DFT results

r2SCAN with HSE06 band edges run on Sr6ZrO8 (Fm-3m), interstitial strontium, growth conditions giving the lowest defect formation energy finished: formation energy (EF = Eg/2) = -2.33 eV
DFT-HSE06 run on (110) Ag2MnGeS4 surface (I-4), terminated by half a plane of AgMn, with S beneath, from the bulk band edges finished: surface electron affinity (EA) = 4.6 eV